formula; method; T_c obtained by solving the anisotropic Eliashberg equations [K]
cubic Laves phase CuBe2; anisotropic Eliashberg theory in PBEsol; 0.0